At the DFT-PBEsol level, Ta3Ir2 intermetallic in P4/mmm shows a volume of the unit cell of 161.5 Å³ and a number of atoms in the cell of 10.
At the DFT-PBE level, defect chalcopyrite CdIn2Se4 in I-4 shows a cell volume of 425.6 Å³ and a number of atoms in the cell of 14.